We ran r2SCAN+rVV10 on pyrochlore La$_{2}$Sn$_{2}$O$_{7}$(211) (remark: from the mean of two unlike faces; about 0.3 eV more on a face of like energy) and found that its surface ionization energy (IE) calculated with a semilocal XC functional is 5.84 eV and its surface electron affinity at the semilocal level is 2.28 eV.
When YMgSi (P-62m) is calculated with r²SCAN, the real relative permittivity (n² − k²) at 633 nm is 12 and the imaginary part of the dielectric function at 633 nm is 19.
We ran r²SCAN on intermetallic Co$_{4}$Al$_{13}$ (C2/m, No. 12) and found that its absorptive part ε$_{2}$ of the interband dielectric function averaged from 800 to 2500 nm is 22.
When the nickel vanadium oxide NiVO$_{3}$ (P$\bar{1}$, No. 2) is calculated with r2SCAN+U, the main component V$_{zz}$ of the EFG tensor at Ni is -3.62 ×10²¹ V/m², the asymmetry parameter of the electric field gradient at Ni is 0.29, the size of the Ni NMR quadrupolar coupling C$_{Q}$ is 14.2 MHz, the highest zero-field quadrupole resonance frequency of the Ni nuclei is 7.19 MHz, the main component V$_{zz}$ of the EFG tensor at V is 4.60 ×10²¹ V/m² and the asymmetry parameter of the electric field gradient at V is 0.55.
When the hafnium titanium selenide HfTi$_{4}$Se$_{10}$ (P$\bar{3}$m1, No. 164) is calculated with r2SCAN+rVV10, the E$_{form}$ is -1.34 eV per atom.
When intermetallic Y$_{5}$RhAu$_{9}$ (Cm, No. 8) is calculated with phonons alone in PBEsol, at 300 K, the electron mean free path at 300 K is 10.4 nm.
We ran r²SCAN on the barium niobium arsenide BaNb$_{2}$As$_{2}$ (I4/mmm, No. 139) and found that its real relative permittivity (n² − k²) at 633 nm is 7.2 and its imaginary part of the dielectric function at 633 nm is 11.
When Sr4Cu3Ag (Pmm2) is calculated with r²SCAN, the elastic tensor component C$_{11}$ is 55.6 GPa, the elastic tensor component C$_{12}$ is 22.3 GPa, the elastic tensor component C$_{13}$ is 21.6 GPa, the elastic tensor component C$_{22}$ is 47.8 GPa, the elastic tensor component C$_{23}$ is 21.6 GPa and the elastic tensor component C$_{33}$ is 35.1 GPa.
We ran r²SCAN on the scandium copper gallium oxide ScCu$_{2}$GaO$_{4}$ (P$\bar{3}$m1, No. 164) and found that its lowest zone-center optical phonon frequency (negative if imaginary) is 50.67 cm^-1, its Tr(κ$_{L}$)/3 at 300 K is 18.11 W/m-K, its 300 K lattice thermal conductivity (LTC) transverse to the c axis is 14.51 W/m-K, its phonon thermal conductivity along the c-axis at 300 K is 25.32 W/m-K and its direction-averaged lattice contribution to the thermal conductivity at 300 K with every element isotopically pure is 18.43 W/m-K.
When MFM-300(V(III)) (C$_{16}$H$_{8}$O$_{10}$V$_{2}$) is calculated with r2SCAN+rVV10 and HSE06 (remark: signs depend on the cell's orientation), the d$_{14}$ is -1.8 pC/N.
When HfMo3C2N2 (C2/m) is calculated with PET-OMat-S (machine-learned potential), the lowest zone-center optical phonon frequency (negative if imaginary) is 113.0 cm^-1.
We ran r2SCAN+rVV10 on C$_{22}$H$_{24}$Eu$_{2}$O$_{16}$ (P$\bar{1}$, No. 2) and found that its in-plane conduction-band effective mass is 36 m0, its electron effective mass for density of states calculations is 9.0 m0, its 300 K effective density of conduction-band states N$_{C}$ is 6.8e+20 cm⁻³, its separation between the lowest conduction band and the next one of the same spin is 0.00 eV, its energy distance to the bottom of the conduction band of opposite spin is 3.28 eV and its hole mass is 17 m0.
We ran PBEsol on B$_{2}$NP (I$\bar{4}$2d, No. 122) (+2% axial strain in the [100] direction) and found that its lowest zone-center optical phonon frequency (negative if imaginary) is 386.4 cm^-1, its Tr(κ$_{L}$)/3 at 300 K is 189.2 W/m-K, its 300 K lattice thermal conductivity (LTC) transverse to the c axis is 196.7 W/m-K, its phonon thermal conductivity along the c-axis at 300 K is 174.2 W/m-K and its direction-averaged lattice contribution to the thermal conductivity at 300 K with every element isotopically pure is 203.0 W/m-K.
We ran r²SCAN on Dy2MgSi2 (P4/mbm) and found that its ρ(300 K) is 36.0 μΩ·cm.
We ran r²SCAN on Mn3RuN (Pmmm) and found that its nearest-neighbour bond length d(Mn–N) is 1.94 Å and its nearest-neighbour bond length d(Mn–Ru) is 2.71 Å.
When the scandium tungsten nitride Sc$_{3}$WN (Pm$\bar{3}$m, No. 221) is calculated with r²SCAN, the mean atomic volume is 16.8 A^3/atom.